Simulation summary

DFT-r2SCAN gives VMnIrZn (F-43m) a convex hull distance ΔE<sub>hull</sub> of 75 meV atom⁻¹, an E<sub>coh</sub> of 4.46 eV atom⁻¹, a D(E<sub>F</sub>) of 0.68 per eV per atom, a band-structure Sommerfeld coefficient γ<sub>band</sub> of 6.40 mJ/(mol K²), a calculated density of 11.06 g/cm3 and a spin-orbit-corrected formation energy per atom of -0.330 eV atom⁻¹.

PBEsol+DMFT gives TiCo4Ga (F-43m) (on the lattice of LuCo4Ga) a coefficient of the T-linear term in the electronic heat capacity of 43.950 mJ/(mol K²).

PET-MAD, harmonic, on a structure that the potential relaxed and DFT didn't predicts that Ge<sub>5</sub>Te<sub>3</sub> (Cmcm) has an upper-to-lower edge frequency ratio of the lowest phonon band gap (machine-learning potential, 1 if no gap) of 1, an E<sub>ZP</sub> (ML potential) of 27.0 meV atom⁻¹ and a harmonic lattice entropy at 298 K from ML force field phonons of 323.2 J/(mol K).

r2SCAN+U predicts that CuPt<sub>3</sub>O<sub>6</sub> (Cmmm) has a convex hull distance ΔE<sub>hull</sub> of 0.0 meV atom⁻¹, a D(E<sub>F</sub>) of 0.16 per eV per atom, a band-structure Sommerfeld coefficient γ<sub>band</sub> of 3.8 mJ/(mol K²), a calculated density of 11.06 g/cm3 and a spin-orbit-corrected formation energy per atom of -0.754 eV atom⁻¹.